TaB₂(10-11) (P6/mmm) on a SrNb₄O₆(001) (P4/mmm) substrate; r²SCAN+rVV10; W_sep: 1.37 J/m2; closest atomic contact across the interface: 2.34 Å; work function difference (TaB₂ minus SrNb₄O₆): 1.50 eV
W₂MoSe₄S₂ (space group P3m1); r²SCAN+rVV10; calculated E_gap: 0.77 eV
CaRh₅As₂ (calcium rhodium arsenide) (space group Immm); r²SCAN; rhodium 4d occupation number per atom: 8.3; occupied Rh 4d band centre relative to E_F: -2.44 eV; arsenic 4s occupation number per atom: 1.6; occupied As 4s band centre relative to E_F: -12.38 eV; arsenic 4p occupation number per atom: 3.4; occupied As 4p band centre relative to E_F: -4.99 eV
C10H12N2O8S2 (space group P-1); r²SCAN+D3(BJ); maximum first-shell H–neighbour separation r_max: 1.081 Å